Calculated properties

r2SCAN gives the (001) facet of Nb2Ba3O7 (I4/mmm) a workfunction of 1.96 eV. SCAN predicts that the (001) surface of IrSb2 (P21/c) (9.1 Å film) has a workfunction of 4.72 eV. r2SCAN predicts that the (001) facet of VTi3La2O10 (I-4m2) (O-terminated, with La, O, O, Ti, O and V beneath) has a workfunction of 1.42 eV. r2SCAN predicts that the (101) facet of IrRh3La2Ge4 (P-4m2) (terminated by 2 La, with RhIr beneath) has a workfunction of 2.25 eV. r2SCAN gives a (010) surface slab of Ga3PAs2 (~10 Å slab cut parallel to {10-10} of the hexagonal parent structure, with Bi occupying the outermost As sites) a workfunction of 3.50 eV. r2SCAN gives the (331) facet of CoV (Fd-3m) a workfunction of 4.17 eV. r2SCAN gives the (101) facet of GaCoMn2 (Imm2) (Co-terminated, with Ga beneath) a workfunction of 3.94 eV. r2SCAN+D3(BJ)-ATM predicts that the (010) facet of Sn3HgSbAs (P2_1/m) (8.2 Å thick film) has a workfunction of 4.28 eV. r2SCAN gives the (131) facet of IrMn5 (Cmmm) (IrMn5-terminated, with IrMn5 beneath) a workfunction of 4.65 eV. r2SCAN predicts that the (100) facet of CsCl-type CdSm (Cd-terminated, with Sm beneath) has a workfunction of 3.97 eV. r2SCAN predicts that the (001) surface of LaPtGe (I41md) (ending in half a plane of La over Pt) has a workfunction of 2.52 eV. PBEsol gives the (110) facet of GaOs4Si3 (P4/mmm) a workfunction of 5.09 eV. LDA gives Sb substituting for Se (site 5 of 6) in a sheet of Pt2SSe3 (16.7% Sb) (remark: doubtful) a workfunction of 5.89 eV. HSE12s gives the (110) facet of GaHfSc2 (P4/mmm) (4.5 Å thick film) a workfunction of 3.65 eV. r2SCAN predicts that the (101) surface of Ni5Zn2Al (I4/mmm) (ending in half a plane of Zn over Ni and Ni) has a workfunction of 4.51 eV. r2SCAN gives the (101) facet of Al4CoLa (Pmma) (terminated by half a layer of Al, with La beneath) a workfunction of 3.41 eV. r2SCAN+SOC predicts that the (100) surface of Pt2AgZn2 (P4/mbm) (3.7 Å film) has a workfunction of 4.83 eV. PBEsol gives the (10-11) facet of Ni7Ti6 (R-3m) (8.1 Å thick film) a workfunction of 4.07 eV. r2SCAN predicts that the (116) facet of Al5Os8Re2Ta5 (I4/mmm) has a workfunction of 4.56 eV. r2SCAN+rVV10 predicts that the (10-11) facet of La8GeAs3Se4 (R-3m) (terminated by half a layer of La, with GeAsSe2, 4 La and As2Se2 beneath) has a workfunction of 2.12 eV. r2SCAN gives the (100) facet of CrTa2B2 (P4/mbm) (Cr-terminated, with B beneath) a workfunction of 3.80 eV. r2SCAN gives the (10-10) facet of Cu6Ge (R-3m) a workfunction of 4.68 eV. r2SCAN predicts that the (103) surface of Ba2MnZn2As2O2 (I4/mmm) has a workfunction of 2.00 eV. r2SCAN predicts that the (100) facet of PtBaGe3 (I4mm) (9.1 Å thick film) has a workfunction of 3.78 eV. r2SCAN gives the (111) surface of Cr3Ir (Pm-3n) (ending in Ir over 3 Cr) a workfunction of 4.19 eV. r2SCAN+rVV10 gives the (100) facet of ordered Ba0.5Sr0.5As3 (Cm) (terminated by half a layer of As, with 2 As and Sr beneath) a workfunction of 4.38 eV. r2SCAN gives the (031) facet of Co6Ge2B (Amm2) (terminated by 2 Co, with Ge beneath) a workfunction of 4.43 eV. r2SCAN+D3(BJ) predicts that the (010) facet of Bi2NbCaO8 (Cmmm) (10.7 Å thick film) has a workfunction of 6.02 eV. r2SCAN+rVV10 gives the (10-14) surface of AgTe3 (R-3m) a workfunction of 4.75 eV. TM gives the (100) facet of NiRu4Si5 (C2/m) (11.7 Å thick film) a workfunction of 4.87 eV. PBEsol gives a (10-10) surface slab of Bi2InPd6 (about 13 Å thick, orientation given in the ordered crystal's axes, with zinc in place of the outermost palladium) a workfunction of 4.16 eV. r2SCAN gives the (001) surface of Mn3Fe3Ga2 (Pmmm) (ending in MnGa over 2 Fe) a workfunction of 4.50 eV.